We ran r²SCAN on Li9SrCd3 (C2/m) and found that its formation energy is -0.2 eV per atom.
When Rb$_{4}$NiF$_{6}$ (R-3c) is calculated with r²SCAN+U, the formation energy is -2.8 eV per atom.
When AuAg2Zn (I4/mmm) is calculated with TM, the formation energy is -0.1 eV per atom.
We ran r²SCAN on Mg6Ag10Zn (P-31m) and found that its formation energy is -0.1 eV per atom.
When CaAl$_{5}$P$_{3}$ (P2$_{1}$/m) is calculated with r²SCAN, the formation energy is -0.6 eV per atom.
When Y$_{2}$Mg$_{3}$Ag$_{9}$ (C222) is calculated with r²SCAN, the formation energy is -0.2 eV per atom.
When ScMg$_{3}$Pt$_{4}$ (Pmma) is calculated with r²SCAN, the formation energy is -1.0 eV per atom.
When Na$_{3}$ZrV$_{2}$S$_{6}$ (C2/m) is calculated with r²SCAN, the formation energy is -1.5 eV per atom.
When Pd$_{5}$GaAl$_{2}$ (Pbam) is calculated with r²SCAN, the formation energy is -0.8 eV per atom.
When vacancy-ordered double perovskite Rb2PdBr6 (Fm-3m) is calculated with rev-vdW-DF2, the formation energy is -1.3 eV per atom.
We ran r²SCANh on Ba$_{3}$P$_{2}$F$_{4}$ (C222) and found that its formation energy is -3.1 eV per atom.
When Nb4Ir4Ga2BiSb (I-4) is calculated with r²SCAN+rVV10, the formation energy is -0.6 eV per atom.
We ran r²SCAN+rVV10 on Mg3Se2S (Cc) and found that its formation energy is -1.5 eV per atom.
When Y$_{3}$VO$_{6}$ (Ia-3) is calculated with r²SCAN+U+rVV10, the formation energy is -3.5 eV per atom.
When LaCu$_{5}$In$_{7}$ (Imm2) is calculated with r²SCAN, the formation energy is -0.2 eV per atom.
When La$_{6}$YIn$_{5}$ (Cmmm) is calculated with r²SCAN, the formation energy is -0.5 eV per atom.
When a random substitutional alloy of Pb$_{x}$Sr$_{1-x}$S (x = 0.745) (Fm-3m) is calculated with r²SCAN+rVV10, the formation energy is -1.1 eV per atom.
When Li$_{4}$Hf$_{3}$S$_{8}$ (R-3m) is calculated with r²SCAN, the formation energy is -1.7 eV per atom.
When CdAt2 (R-3m) is calculated with r²SCAN+D3(BJ), the formation energy is -0.8 eV per atom.
When BiAsO$_{4}$ (C2/c) is calculated with r²SCAN+rVV10, the formation energy is -1.4 eV per atom. Experimentally, BiAsO4 (phase not stated) has a formation enthalpy of -795.21 kJ/mol (298.15 K).
We ran PBEsol on Ga$_{4}$AlSb$_{3}$As$_{2}$ (Imm2) and found that its formation energy is -0.2 eV per atom.
When Ba$_{6}$GeO$_{2}$ (C2/m) is calculated with r²SCAN+rVV10, the formation energy is -1.4 eV per atom.
We ran r²SCAN on Sr3N2 (R-3) and found that its formation energy is -0.6 eV per atom. In experiments on Sr3N2 (phase not stated), the formation enthalpy is -91.4 kcal/mol (298 K).
When C$_{6}$I$_{2}$F$_{4}$ (P2$_{1}$/c) is calculated with r²SCAN+rVV10, the formation energy is -0.5 eV per atom.
When SrPt$_{2}$SbGe (P4/nmm) is calculated with r²SCAN, the formation energy is -0.8 eV per atom.
When Mg$_{2}$NbRh$_{2}$ (Cmmm) is calculated with r²SCAN, the formation energy is -0.4 eV per atom.
We ran r²SCAN+D3(BJ)-ATM on CsRbZnSe (F-43m) and found that its formation energy is -0.7 eV per atom.
We ran optPBE-vdW on Ga8As5Sb3 (R3m) (remark: doubtful: it includes the strain energy of another functional's geometry) and found that its formation energy is -0.2 eV per atom.
We ran r²SCAN on LaIr$_{2}$AsSi (I4mm) and found that its formation energy is -1.0 eV per atom.
We ran WC on Cu$_{5}$Al (F-43m) and found that its formation energy is 0.0 eV per atom.
We ran r²SCAN+rVV10 on Pd$_{2}$S (P4/mmm) (spin polarisation off) and found that its formation energy is -0.1 eV per atom.
When GaAl4BSb6 (P3m1) is calculated with PBEsol, the formation energy is 0.1 eV per atom.